First-principles data

At the PBEsol + spin-orbit coupling level, TaW (Cm, No. 8) shows a phonon-limited resistivity at 300 K of 7 μΩ cm.

According to r2SCAN, MnZn3 (P6_3/mmc, No. 194) has a magnetisation of 0.76 T and a spin polarisation at Fermi level of -33 %.

At the r2SCAN level, the (001) facet of Pt6B (C2/c, No. 15) (3 Pt termination above B) shows a tensile surface stress averaged over directions of 6.0 N/m.

At the r²SCAN+rVV10 level, HgIn4As4Se (R3m, No. 160) shows a shear modulus of 25.0 GPa, a Young's modulus of 65.7 GPa, a Poisson ratio of 0.31, a density of 6.09 g/cm³, a hydrostatic bulk modulus of 58.4 GPa and a universal anisotropy index of 0.79.